Computed values

Compound; Space group; Functional; Result
Ga2Al4O9; P-3c1; r2SCAN meta-GGA; "elastic shear modulus 140 GPa; elastic modulus 354 GPa; Poisson ratio 0.26; D_calc 4.88 g cm⁻³; hydrostatic bulk modulus 249 GPa; universal elastic anisotropy (AU) 0.21"
chalcopyrite ZnSiSb2; -; r²SCAN+rVV10; "elastic shear modulus 35.1 GPa; elastic modulus 88.1 GPa; Poisson ratio 0.25; D_calc 5.16 g cm⁻³; hydrostatic bulk modulus 59.6 GPa; universal elastic anisotropy (AU) 0.49"
Sc2Zn16Al; R3m; r2SCAN meta-GGA; "elastic shear modulus 62.6 GPa; elastic modulus 155 GPa; Poisson ratio 0.24; D_calc 6.79 g cm⁻³; hydrostatic bulk modulus 98.3 GPa; universal elastic anisotropy (AU) 0.01"
Zr2S; Pnnm; r2SCAN meta-GGA; "elastic shear modulus 70 GPa; elastic modulus 179 GPa"